Computed values

Crystal, Symmetry, Functional, Result
La2NiGaO6, C2/m, r2SCAN+U, elastic stiffness constant C11 299 GPa; elastic stiffness constant C12 107 GPa; elastic stiffness constant C13 115 GPa; elastic stiffness constant C22 306 GPa; elastic stiffness constant C23 99.9 GPa; elastic stiffness constant C33 255 GPa
TiV2MoO6, R3, r2SCAN+U and HSE06, elastic stiffness constant C11 303 GPa; elastic stiffness constant C12 146 GPa; elastic stiffness constant C13 158 GPa; elastic stiffness constant C33 308 GPa; elastic stiffness constant C44 47.2 GPa; elastic stiffness constant C14 -6.3 GPa